Simulation summary

RhSnIrO6 in P42nm | DFT-r2SCAN | elastic modulus c11: 286 GPa | elastic modulus c12: 218 GPa | elastic modulus c13: 180 GPa | elastic modulus c33: 521 GPa | elastic modulus c44: 103 GPa | elastic modulus c66: 220 GPa
BaSrInWO6 in C2/c, monoclinic | r2SCAN+U | elastic modulus c11: 249 GPa | elastic modulus c12: 108 GPa | elastic modulus c13: 100 GPa | elastic modulus c22: 267 GPa | elastic modulus c23: 121 GPa | elastic modulus c33: 253 GPa
Ni3Pd3Sn2 in Pmmm | DFT-r2SCAN | elastic modulus c44: 83.0 GPa | elastic modulus c55: 93.4 GPa | elastic modulus c66: 80.6 GPa
Sr3CaPd in C2/m, monoclinic | DFT-r2SCAN | elastic modulus c11: 32.7 GPa | elastic modulus c12: 11.5 GPa | elastic modulus c13: 10.4 GPa | elastic modulus c22: 32.3 GPa | elastic modulus c23: 10.7 GPa | elastic modulus c33: 33.7 GPa
C30H20Cu4N2O16 in P-1 | r2SCAN+rVV10 | elastic modulus c11: 31.1 GPa | elastic modulus c12: 17.3 GPa | elastic modulus c13: 11.8 GPa | elastic modulus c22: 67.3 GPa | elastic modulus c23: 40.3 GPa | elastic modulus c33: 122 GPa
Ba(NO3)Cl in Pnma, orthorhombic | DFT-r2SCAN | elastic modulus c11: 43.1 GPa | elastic modulus c12: 28.8 GPa | elastic modulus c13: 26.4 GPa | elastic modulus c22: 71.2 GPa | elastic modulus c23: 30.6 GPa | elastic modulus c33: 50.2 GPa
BaPdSnSb in Cmcm, orthorhombic | r2SCAN+rVV10 | elastic modulus c44: 21.3 GPa | elastic modulus c55: 24.8 GPa | elastic modulus c66: 31.3 GPa
CuGa2(SeO3)4 in P21/c, monoclinic | r2SCAN+rVV10 | elastic modulus c11: 44.2 GPa | elastic modulus c12: 13.8 GPa | elastic modulus c13: 15.3 GPa | elastic modulus c22: 79.5 GPa | elastic modulus c23: 23.5 GPa | elastic modulus c33: 52.6 GPa
RbTh2(PO4)3 in C2/c, monoclinic | DFT-r2SCAN | elastic modulus c46: 2.8 GPa
HoB6 in Pm-3m | DFT-r2SCAN | elastic modulus c11: 485 GPa | elastic modulus c12: 30.7 GPa | elastic modulus c44: 34.1 GPa; vs observed: C11 = 470 GPa (single crystal, 200 K, ultrasonic), C44 = 31 GPa (single crystal, 200 K, ultrasonic)
Mg5Ga4 in C2/m, monoclinic | DFT-r2SCAN | elastic modulus c44: 25.1 GPa | elastic modulus c55: 20.3 GPa | elastic modulus c66: 26.7 GPa | elastic modulus c15: 1.0 GPa | elastic modulus c25: -1.8 GPa | elastic modulus c35: -4.9 GPa
V2CoIrSi2 in Pm, monoclinic | DFT-r2SCAN | elastic modulus c46: 17.5 GPa
Fe5Ge2 in C2/m | DFT-r2SCAN | elastic modulus c46: -4.6 GPa
VF4 in Cmmm, orthorhombic | r2SCAN+U+rVV10 | elastic modulus c11: 23.8 GPa | elastic modulus c12: 16.8 GPa | elastic modulus c13: 9.9 GPa | elastic modulus c22: 19.6 GPa | elastic modulus c23: 15.5 GPa | elastic modulus c33: 207 GPa
WNiP2 in P63/mmc, hexagonal | DFT-r2SCAN | elastic modulus c11: 335 GPa | elastic modulus c12: 131 GPa | elastic modulus c13: 136 GPa | elastic modulus c33: 375 GPa | elastic modulus c44: 151 GPa
Y6SbAs2Te3 in C2/m, monoclinic | r2SCAN+rVV10 | elastic modulus c11: 155 GPa | elastic modulus c12: 23.6 GPa | elastic modulus c13: 29.8 GPa | elastic modulus c22: 128 GPa | elastic modulus c23: 62.5 GPa | elastic modulus c33: 120 GPa
Sr4Ir2In3 in C2/m, monoclinic | DFT-r2SCAN | elastic modulus c44: 31.8 GPa | elastic modulus c55: 14.1 GPa | elastic modulus c66: 31.6 GPa | elastic modulus c15: -1.7 GPa | elastic modulus c25: -6.5 GPa | elastic modulus c35: 4.0 GPa
NiNbO4 in P2/c, monoclinic | r2SCAN+U | elastic modulus c11: 272 GPa | elastic modulus c12: 150 GPa | elastic modulus c13: 147 GPa | elastic modulus c22: 295 GPa | elastic modulus c23: 89.8 GPa | elastic modulus c33: 295 GPa
HfTi2TaN4 in P2/m | DFT-r2SCAN | elastic modulus c11: 520 GPa | elastic modulus c12: 173 GPa | elastic modulus c13: 203 GPa | elastic modulus c22: 512 GPa | elastic modulus c23: 197 GPa | elastic modulus c33: 481 GPa
Nb2MnPd9 in P4/mmm, tetragonal | DFT-r2SCAN | elastic modulus c11: 277 GPa | elastic modulus c12: 154 GPa | elastic modulus c13: 149 GPa | elastic modulus c33: 266 GPa | elastic modulus c44: 106 GPa | elastic modulus c66: 111 GPa
TiPt6Ga in P4/mmm, tetragonal | DFT-r2SCAN | elastic modulus c11: 346 GPa | elastic modulus c12: 196 GPa | elastic modulus c13: 198 GPa | elastic modulus c33: 338 GPa | elastic modulus c44: 101 GPa | elastic modulus c66: 114 GPa
TmMn6Ga2Sn4 in P6/mmm, hexagonal | DFT-r2SCAN | elastic modulus c11: 128 GPa | elastic modulus c12: 21.5 GPa | elastic modulus c13: 36.8 GPa | elastic modulus c33: 183 GPa | elastic modulus c44: 54.1 GPa
TlHoS2 in R-3m, rhombohedral | r2SCAN+rVV10 | elastic modulus c11: 99.7 GPa | elastic modulus c12: 27.7 GPa | elastic modulus c13: 34.4 GPa | elastic modulus c33: 95.0 GPa | elastic modulus c44: 31.4 GPa | elastic modulus c14: 12.1 GPa
C15 NdPt2 | DFT-r2SCAN | elastic modulus c11: 247 GPa | elastic modulus c12: 128 GPa | elastic modulus c44: 87.3 GPa
Bi4Ti3O12 in Cc | DFT-r2SCAN | elastic modulus c46: 6.5 GPa
Mn2ZrS4 in P4122, tetragonal | DFT-r2SCAN | elastic modulus c11: 109 GPa | elastic modulus c12: 42.3 GPa | elastic modulus c13: 58.8 GPa | elastic modulus c33: 92.6 GPa | elastic modulus c44: 34.8 GPa | elastic modulus c66: 17.5 GPa
Mg2Mn(PO4)2 in P21/c, monoclinic | r2SCAN+U | elastic modulus c46: -5.5 GPa
TiSnS3 in P21/m, monoclinic | r2SCAN+rVV10 | elastic modulus c44: 7.0 GPa | elastic modulus c55: 17.2 GPa | elastic modulus c66: 37.0 GPa | elastic modulus c15: 4.7 GPa | elastic modulus c25: -2.9 GPa | elastic modulus c35: 0.9 GPa
Mn2Ni3Ge in R-3m, rhombohedral | DFT-r2SCAN | elastic modulus c11: 261 GPa | elastic modulus c12: 79.0 GPa | elastic modulus c13: 99.4 GPa | elastic modulus c33: 326 GPa | elastic modulus c44: 85.2 GPa | elastic modulus c14: 13.0 GPa
LaRhPdAu in Pmmm, orthorhombic | DFT-r2SCAN | elastic modulus c44: 57.3 GPa | elastic modulus c55: 46.3 GPa | elastic modulus c66: 48.0 GPa
SmZrF7 in P21, monoclinic | DFT-r2SCAN | elastic modulus c11: 92.2 GPa | elastic modulus c12: 56.0 GPa | elastic modulus c13: 24.6 GPa | elastic modulus c22: 65.6 GPa | elastic modulus c23: 16.8 GPa | elastic modulus c33: 132 GPa
Sc3CrMn8 in P1, triclinic | DFT-r2SCAN | elastic modulus c11: 124 GPa | elastic modulus c12: 31.1 GPa | elastic modulus c13: 27.4 GPa | elastic modulus c22: 143 GPa | elastic modulus c23: 16.7 GPa | elastic modulus c33: 143 GPa